{"compound": "amorphous Ge18Si7Se75", "method": "HSE06", "remark": "a learned potential made the glass", "calculated gap without tail states [eV]": 2.593}